Calculated properties

Compound	Space group	Theory	Remark	Result
Fe₃RhO₆	R3	r2SCAN+U	-	total magnetic moment 5.0 μB/formula unit
Sr₄Ti₅P₂O₉	P4/mbm	r2SCAN	the magnetic order is undecided	total magnetic moment 0.73 μB per formula unit
ThBe₂	P6/mmm	r2SCAN+rVV10	-	net magnetic moment 0.00 μB/formula unit
Y₄Co₂Cu	Cm	r2SCAN	-	net moment per formula unit 0.67 μB
GdBiTaV5O18	P1	r2SCAN	the magnetic order is undecided	total spin moment 7.00 μB per formula unit
FeCrF₆	R-3	r2SCAN+U	-	net magnetic moment per formula unit 2.0 μB
cubic perovskite SrGeO₃	-	HSE06	-	total spin moment per formula unit 0.00 μB
Sc₂MoO₅	P6₃/mmc	r2SCAN	the magnetic order is undecided	magnetic moment 0.95 μB/formula unit
BiSnCl₅	C2	r2SCAN+rVV10	-	net moment 0.00 μB/formula unit
MnPt4CuGa2	P4/mmm	r2SCAN	-	magnetic moment per formula unit 0.00 μB
MnRu₆Si₅	Cmmm	r2SCAN	-	total magnetic moment per formula unit 0.00 μB
W₂FeSn	Pmmm	r2SCAN	the magnetic order is undecided	net moment 2.7 μB per formula unit
BeSiN₂	P-4m2	r2SCAN	-	total magnetic moment per formula unit 0.00 μB
CsPbNpTe₃	P2₁/m	r2SCAN+rVV10	-	net magnetic moment 4.00 μB per formula unit
Zr₁₂O₂₃	P1	r2SCAN	-	total spin moment per formula unit 0.00 μB
Ta₂NbS₆	P6₃/mcm	PBE	-	magnetic moment 0.00 μB per formula unit
KTc₂Cl₁₁	P-1	r2SCAN+rVV10	-	net magnetic moment per formula unit 4.00 μB
lacunar spinel GaNb₄S₈	-	rev-vdW-DF2	-	total magnetic moment 0.00 μB/formula unit
Bi₃Te₂S	P-3m1	r2SCAN+rVV10	-	total magnetic moment 0.00 μB per formula unit
Co₂ZnGe	Fm-3m	r2SCAN	-	magnetic moment 0.00 μB/formula unit
Li2FeCoO4	P2/m	AM05	other calculations of this phase find no net moment	total spin moment 4.58 μB per formula unit
HfTi₂C₂	R-3m	r2SCAN	-	magnetic moment 0.00 μB/formula unit
XeCl2	P42/mnm	r2SCAN+D3	-	total spin moment 0.00 μB per formula unit
HfMnRhCo	F-43m	r2SCAN	another spin order may be lower	total magnetic moment 5.07 μB per formula unit
Fr₂MoAgI₆	Fm-3m	PBEsol+SOC	another spin order may be lower	total spin moment 2.99 μB/formula unit
BaBAsO5	P3121	r2SCAN	-	magnetic moment 0.00 μB/formula unit
L12 FeNi₃	-	OFR2	-	net moment 4.93 μB/formula unit
CoPt5	P4/mmm	vdW-DF-C09	-	net magnetic moment per formula unit 2.87 μB
Sr₃Ni₄O₁₂	P-6m2	r2SCAN+U	the magnetic order is undecided	total magnetic moment 2.00 μB per formula unit
ZrNbCoSi₂	I-4m2	rSCAN	another spin order may be lower	total spin moment per formula unit 2.12 μB
Y₃BiTa₂O₁₂	P2/c	PBEsol	-	net magnetic moment 0.00 μB/formula unit
CoNi₂Al₃	P4/mmm	r2SCAN	-	total magnetic moment 0.92 μB/formula unit